First-principles data

Task: estimate the DFT-PBEsol result for CaNi₄S₄O₄ (#12) (remark: doubtful: the cell and its end members may not have kept one structure).
Answer: energy of mixing from CaNi4O8 and CaNi4S8 in the R-3m structure 56.93 meV/atom